First-principles data

* rhombohedral MnTi₄Se₈ [R-3m]: DFT (r2SCAN) net magnetic moment μ 0.00 μ_B/atom